Calculations on TiTe3 (P4/mmm) with SCAN+rVV10 yield a volume of 28.2 Å³/atom.

Calculations on GaFe5V4 (P4/mmm) with PET-OMat-S (machine-learned potential) yield a volume of 11.9 Å³/atom.